Stillinger-Weber (force field) run on ordered Hg0.25Zn0.75Se (R3m) finished: unit cell volume (hexagonal axes) = 576.4 Å³, number of atoms in the cell = 24, volume per atom = 24.02 Å³
PBE run on CsNdTe2 (R-3m) finished: unit cell volume (hexagonal axes, 12 atoms) = 508.8 Å³